RbInO2 (R3m, rhombohedral) was studied in MACE-MPA-0 (machine-learned potential), where its volume of the conventional unit cell (hexagonal axes, Z = 3) equals 196.4 Å³ and its volume per atom equals 16.37 Å³.
γ-titanium monoaluminide was studied in BLYP, where its cell volume V equals 33.81 Å³, its number of atoms in the cell equals 2 and its volume per atom equals 16.91 Å³.